DFT results

compound; space group; case; functional; remark; result; experimental value
strontium scandium fluoride (SrSc₂F₈); No. 12; V_{F} center, 4i site at (0.39, 0, 0.22); DD-RSH-CAM; -; "(+/0) level relative to the valence band maximum 9.94 eV; (+/0) level's depth below the conduction band minimum 2.00 eV; (0/-) level relative to the valence band maximum 10.66 eV; (0/-) level's depth below the conduction band minimum 1.29 eV"; -
wadsleyite (Mg2SiO4); Imma; Si vacancy; hybrid DFT (HSE06); further charges may be stable; "(3-/4-) level relative to the valence band maximum 3.26 eV; (3-/4-) level's depth below the conduction band minimum 3.37 eV"; -
zinc-blende InP; F-43m; Cd on In's site; r2SCAN+rVV10 with HSE06 band edges; -; "(0/-) level relative to the valence band maximum 0.04 eV; (0/-) level's depth below the conduction band minimum 1.37 eV"; InP (F-43m): defect level above the valence band = 0.057 eV (for Cd, acceptor), defect level above the valence band = 56.3 meV (for Cd, acceptor, In site, free-to-bound luminescence)
aluminum nitride (AlN); -; Sc_{Al}-Y_{Al} complex; hybrid DFT (HSE06); -; "(+/0) level relative to the valence band maximum 0.11 eV; (+/0) level's depth below the conduction band minimum 5.49 eV; (0/-) level relative to the valence band maximum 5.38 eV; (0/-) level's depth below the conduction band minimum 0.22 eV"; -
Rb₄Th₂(P₂Se₆)₃; No. 2; Sb_{Se} center, 2i site at (0.11, 0.27, 0.83); hybrid DFT (HSE06); -; "(+/0) level relative to the valence band maximum 1.25 eV; (+/0) level's depth below the conduction band minimum 1.08 eV; (0/-) level relative to the valence band maximum 1.29 eV; (0/-) level's depth below the conduction band minimum 1.04 eV"; -
InAsS₃; No. 36; Sn_{In} center; r2SCAN+rVV10 with HSE06 band edges; -; "(+/-) level relative to the valence band maximum 0.97 eV; (+/-) level's depth below the conduction band minimum 0.53 eV"; -
YSc3O6; Ia-3; Y vacancy; hybrid DFT (HSE06); -; "(3+/2+) level relative to the valence band maximum 0.57 eV; (3+/2+) level's depth below the conduction band minimum 4.86 eV; (2+/+) level relative to the valence band maximum 0.83 eV; (2+/+) level's depth below the conduction band minimum 4.60 eV; (+/0) level relative to the valence band maximum 1.31 eV; (+/0) level's depth below the conduction band minimum 4.12 eV"; -
Al₅C₃N; No. 186; N_{Al} center, on the 2b lattice site, (x, y, z) = (1/3, 2/3, 0.89); hybrid DFT (HSE06); further charges may be stable; "(0/-) level relative to the valence band maximum 1.41 eV; (0/-) level's depth below the conduction band minimum 0.22 eV; (-/2-) level relative to the valence band maximum 1.52 eV; (-/2-) level's depth below the conduction band minimum 0.10 eV"; -
Gd2S3-type Y₂O₃; -; S_{O} center, 4c site (0.03, 0.25, 0.39); r2SCAN with HSE06 band edges; further charges may be stable; "(4+/2+) level relative to the valence band maximum 1.12 eV; (4+/2+) level's depth below the conduction band minimum 3.16 eV; (2+/0) level relative to the valence band maximum 1.33 eV; (2+/0) level's depth below the conduction band minimum 2.94 eV"; -
Cd₂SnSiAs₄; No. 82; Li_{Cd} center, 2c site (0, 0.5, 0.25); r2SCAN+rVV10 with HSE06 band edges; -; "(0/-) level relative to the valence band maximum 0.02 eV; (0/-) level's depth below the conduction band minimum 0.90 eV"; -
SrSeO₃; No. 11; V_{O} center, crystallographic site 2e, x/a = 0.83, y/b = 0.25, z/c = 0.89; DD-RSH-CAM; -; "(2+/+) level relative to the valence band maximum 2.53 eV; (2+/+) level's depth below the conduction band minimum 4.26 eV; (+/0) level relative to the valence band maximum 3.00 eV; (+/0) level's depth below the conduction band minimum 3.80 eV"; -
lithium platinum hydride (Li₂PtH₆); No. 225; Zn_{Li} center; r2SCAN with HSE06 band edges; -; "(+/0) level relative to the valence band maximum 3.86 eV; (+/0) level's depth below the conduction band minimum 0.03 eV"; -
columbite TiO₂; -; Cr_{Ti} center; r2SCAN with HSE06 band edges; -; "(2+/+) level relative to the valence band maximum 1.43 eV; (2+/+) level's depth below the conduction band minimum 2.76 eV; (+/0) level relative to the valence band maximum 1.57 eV; (+/0) level's depth below the conduction band minimum 2.62 eV; (0/-) level relative to the valence band maximum 1.90 eV; (0/-) level's depth below the conduction band minimum 2.29 eV"; -
Bi₂TeO₆; No. 14; Sb_{Te} center; DD-RSH-CAM; -; "(+/0) level relative to the valence band maximum 1.57 eV; (+/0) level's depth below the conduction band minimum 4.52 eV; (0/-) level relative to the valence band maximum 1.74 eV; (0/-) level's depth below the conduction band minimum 4.35 eV"; -
Ga2S3; Imm2; interstitial S; r2SCAN with HSE06 band edges; further charges may be stable; "(0/2-) level relative to the valence band maximum 2.21 eV; (0/2-) level's depth below the conduction band minimum 0.37 eV"; -
sodium lead oxide (Na₄PbO₄); No. 2; Pb_{Na} center, 2i site at (0.24, 0.98, 0.57); hybrid DFT (HSE06); further charges may be stable; "(3+/2+) level relative to the valence band maximum 0.88 eV; (3+/2+) level's depth below the conduction band minimum 1.94 eV; (2+/+) level relative to the valence band maximum 0.93 eV; (2+/+) level's depth below the conduction band minimum 1.88 eV; (+/0) level relative to the valence band maximum 2.71 eV; (+/0) level's depth below the conduction band minimum 0.11 eV"; -
HgIn₄P₄S; No. 160; P_{S} center; hybrid DFT (HSE06); -; "(+/-) level relative to the valence band maximum 0.26 eV; (+/-) level's depth below the conduction band minimum 0.91 eV"; -
3C-SiC; No. 216; Al_{Si}-V_{Si} complex; hybrid DFT (HSE06); "Al_Si–v_Si(0) can rearrange into a lower defect; Al_Si–v_Si(-1) can rearrange into a lower defect; Al_Si–v_Si can rearrange into a lower defect"; "(0/-) level relative to the valence band maximum 0.68 eV; (0/-) level's depth below the conduction band minimum 1.55 eV"; -
Cu₂CdSiSe₃S; No. 8; Li_{Cd} center; r2SCAN with HSE06 band edges; -; "(0/-) level relative to the valence band maximum 0.08 eV; (0/-) level's depth below the conduction band minimum 1.60 eV"; -
alpha-Al₂O₃; -; F_{O}-V_{Al} complex; hybrid DFT (HSE06); "the host may rearrange around F_O–v_Al(+2); the host may rearrange around F_O–v_Al(+1)"; "(2+/+) level relative to the valence band maximum 0.71 eV; (2+/+) level's depth below the conduction band minimum 7.39 eV"; -
luzonite-type InGa₃P₄; -; Hᵢ center; r2SCAN with HSE06 band edges; -; "(+/-) level relative to the valence band maximum 1.30 eV; (+/-) level's depth below the conduction band minimum 0.74 eV"; -
cadmium beryllium sulfide (CdBeS₂); No. 122; Li_{Cd} center; DD-RSH-CAM; -; "(+/-) level relative to the valence band maximum 0.82 eV; (+/-) level's depth below the conduction band minimum 3.25 eV"; -
α-Mg₃Bi₂; No. 164; Cu_{Mg} center, crystallographic site 2d, x/a = 1/3, y/b = 2/3, z/c = 0.37; r2SCAN+rVV10 with HSE06 band edges; -; "(0/-) level relative to the valence band maximum 0.00 eV; (0/-) level's depth below the conduction band minimum 0.24 eV"; -
BaCa₂MgSi₂O₈; No. 147; V_{Ba} center; hybrid DFT (HSE06); further charges may be stable; "(2+/0) level relative to the valence band maximum 0.34 eV; (2+/0) level's depth below the conduction band minimum 6.60 eV; (0/-) level relative to the valence band maximum 1.08 eV; (0/-) level's depth below the conduction band minimum 5.85 eV; (-/2-) level relative to the valence band maximum 1.12 eV; (-/2-) level's depth below the conduction band minimum 5.82 eV"; -